First-principles data

## film of hexagonal C(0001) on Y$_{2}$SiO$_{5}$(20$\bar{1}$)
r2SCAN+rVV10 results
remark: this method failed a lab check: work of separation
work of separation (WoS): 0.34 J/m2

## tetragonal CuAgBa2Te2F2 (P-4m2), at 3 GPa
r2SCAN results
lowest zone-center optical phonon frequency (negative if imaginary): 15.60 1/cm
average ε$_{∞}$: 6.037
long-wavelength refractive index n$_{∞}$ averaged over polarisation directions: 2.457

## triclinic AgInSn (P1)
r2SCAN results
L*: 90
CIE 1976 a* coordinate: -1
CIELAB b* (+ yellow, − blue): 0.00
chroma (C*$_{ab}$): 1

## K4SrP2S8 (Ibam)
r2SCAN+rVV10 results
density-of-states mass of conduction electrons: 3.4 m0
effective conduction band density of states (300 K): 1.5e+20 cm⁻³
E$_{CB2}$ − E$_{CB1}$: 0.00 eV
valence-band hole effective mass: 3.2 m0
m$_{dh}$*: 5.5 m0
valence band effective density of states N$_{v}$ at 300 K: 3.3e+20 cm⁻³

## orthorhombic Ag$_{2}$SbTe (Amm2)
r2SCAN results
Sb-site V$_{zz}$: 8.20 ×10²¹ V/m²
electric field gradient asymmetry η at the antimony nucleus: 0.49
size of the Sb NMR quadrupolar coupling C$_{Q}$: 108 MHz
highest NQR transition frequency for Sb: 30.9 MHz
Te-site V$_{zz}$: 29.3 ×10²¹ V/m²
electric field gradient asymmetry η at the tellurium nucleus: 0.35

## PbTe3 (I4/mmm)
r2SCAN+rVV10 results
maximum ρλ over the transport axes: 13.6 ×10⁻¹⁶ Ω m²

## SrSn4(PO4)6 (R-3)
HSE06 results
high-frequency dielectric constant: 2.68
refractive index: 1.64
linear birefringence: 0.013
sub-bandgap reflectance: 0.058
electronic polarizability: 40.0 Å³ per formula unit

## tetragonal CaIr$_{4}$Ge$_{2}$ (P4$_{2}$/mnm)
r2SCAN results
average QTAIM charge of Ca: 1.43 e
average QTAIM charge of Ir: -0.52 e
average QTAIM charge of Ge: 0.33 e

## monoclinic Ba$_{2}$Sr$_{3}$Ag$_{2}$ (C2/m)
r2SCAN results
total magnetic moment per atom: 0.07 μ_B/atom

## triclinic PbMoO$_{3}$(SeO$_{3}$) (P$\bar{1}$)
r2SCAN results
calculated V(∂E$_{g}$^dir/∂V): 2.55 eV
bulk modulus: 41.8 GPa

## tetragonal RhPt$_{2}$Zn (P4/mmm)
r2SCAN results
B$_{0}$: 234 GPa

## tetragonal TlAg$_{2}$AlSe$_{4}$ (I$\bar{4}$)
r2SCAN+rVV10 results
volume per atom: 26.4 Å3/atom